Computed values

DFT-LDA run on A15 trimolybdenum silicide finished: cell volume V = 113.0 Å³, number of formula units Z = 2
DFT (PBEsol) run on CsCl-type ScAg finished: cell volume V (Z = 1) = 38.73 Å³, volume per atom = 19.37 Å³